rhombohedral Zn$_{4}$MgS$_{3}$Se$_{2}$ in R3m
functional: HSE
unit cell volume (hexagonal axes): 653.0 Å³
number of atoms in the cell: 30
volume per atom: 21.77 Å³

tetragonal RhMnCaGe$_{2}$ in I-4m2
functional: r²SCAN
unit cell volume (10 atoms): 179.8 Å³